{"formula": "PtZnSi", "sg": "F-43m", "case": "compare: structure", "xc": "PBEsol against the same structure", "ΔE (PBEsol) with respect to the trial's reported lower-lying structure [meV atom⁻¹]": 67}
{"formula": "CsCl-type CaPd", "sg": "Pm-3m, no. 221", "case": "compare: structure", "xc": "PBEsol against the same structure", "ΔE (PBEsol) with respect to the trial's reported lower-lying structure [meV atom⁻¹]": 2}
{"formula": "Cs2S5Si2", "sg": "I-42m, no. 121", "case": "compare: structure", "xc": "PBEsol against the same structure", "ΔE (PBEsol) with respect to the trial's reported lower-lying structure [meV atom⁻¹]": 27}